DFT results

Boltzmann equation in PET-OMat, on a structure that the potential relaxed and DFT didn't predicts that La2Y2OsBr4 (C2/c) (temperature: 300) has a relative coherence contribution to the lattice thermal conductivity at 300 K (BTE, machine-learned potential) of 31 %, a relative contribution of four-phonon processes to the scattering of heat-carrying modes at 300 K, from the Boltzmann transport equation with a machine-learned potential of 14 % and a Λ50 at 300 K (phonon BTE, MLIP) of 5.9 nm.
Boltzmann equation in PET-MAD, on a structure that the potential relaxed and DFT didn't predicts that hexagonal GaAsO3 (P6_322) (temperature: 300) has a relative coherence contribution to the lattice thermal conductivity at 300 K (BTE, machine-learned potential) of 3 %, a relative contribution of four-phonon processes to the scattering of heat-carrying modes at 300 K, from the Boltzmann transport equation with a machine-learned potential of 4 % and a Λ50 at 300 K (phonon BTE, MLIP) of 63.3 nm.
Boltzmann equation in PET-MAD, on a structure that the potential relaxed and DFT didn't gives MgCrO4 (Cmcm) (temperature: 300) a relative coherence contribution to the lattice thermal conductivity at 300 K (BTE, machine-learned potential) of 4 %, a relative contribution of four-phonon processes to the scattering of heat-carrying modes at 300 K, from the Boltzmann transport equation with a machine-learned potential of 9 % and a Λ50 at 300 K (phonon BTE, MLIP) of 20.7 nm.
Boltzmann equation in PET-MAD, on a structure that the potential relaxed and DFT didn't gives YZnPS (P3m1) (temperature: 300) a relative coherence contribution to the lattice thermal conductivity at 300 K (BTE, machine-learned potential) of 1 %, a relative contribution of four-phonon processes to the scattering of heat-carrying modes at 300 K, from the Boltzmann transport equation with a machine-learned potential of 6 % and a Λ50 at 300 K (phonon BTE, MLIP) of 65.8 nm.